DFT results

Within PBEsol+DMFT, NbGa3 in I4/mmm is found to have an electronic specific heat coefficient Cel/T of 1.820 mJ/(mol K²).

Within PBEsol+DMFT, Ni3Rh in I4/mmm is found to have an electronic specific heat coefficient Cel/T of 40.28 mJ/(mol K²).

TiS in P-6m2 (under an applied pressure of 16 GPa) was studied in PBEsol+DMFT, where its electronic specific heat coefficient Cel/T equals 0.758 mJ/(mol K²).

TiAsTe in C2/m was studied in PBEsol+DMFT, where its electronic specific heat coefficient Cel/T equals 0.936 mJ/(mol K²).

Co3FeSc2 in R-3m ((0001)-plane biaxial strain: +1.6%, cell clamped out of plane) was studied in PBEsol+DMFT, where its electronic specific heat coefficient Cel/T equals 51.876 mJ/(mol K²).

Within PBEsol+DMFT, MoNbO5 in P4/nmm is found to have an electronic specific heat coefficient Cel/T of 9.597 mJ/(mol K²).

Within PBEsol+DMFT, Hf6ZrTiN2 in P4/mmm (P4/mmm order with 67% unlike pairs) is found to have an electronic specific heat coefficient Cel/T of 25.88 mJ/(mol K²).

Within PBEsol+DMFT, Cu3Ba2O5 in Cmmm is found to have an electronic specific heat coefficient Cel/T of 11.36 mJ/(mol K²).

Within PBEsol+DMFT, NbSeS in R-3m is found to have an electronic specific heat coefficient Cel/T of 5.370 mJ/(mol K²).

Ru7Co3 in C2/m was studied in PBEsol+DMFT, where its electronic specific heat coefficient Cel/T equals 33.40 mJ/(mol K²).

CoW2 in Cmcm was studied in PBEsol+DMFT, where its electronic specific heat coefficient Cel/T equals 5.298 mJ/(mol K²).

VIr3 in Pm-3m was studied in PBEsol+DMFT, where its electronic specific heat coefficient Cel/T equals 5.552 mJ/(mol K²).

Pt2MoSe3Te3 in P3m1 was studied in PBEsol+DMFT, where its electronic specific heat coefficient Cel/T equals 17.217 mJ/(mol K²).

Within PBEsol+DMFT, Al3Co in P63/mmc is found to have an electronic specific heat coefficient Cel/T of 1.896 mJ/(mol K²).

RuCaAs in P4/nmm was studied in PBEsol+DMFT, where its electronic specific heat coefficient Cel/T equals 7.419 mJ/(mol K²).

NiAuSn in I4/mmm (-1.5% uniaxial strain along [100]) was studied in PBEsol+DMFT, where its electronic specific heat coefficient Cel/T equals 6.222 mJ/(mol K²).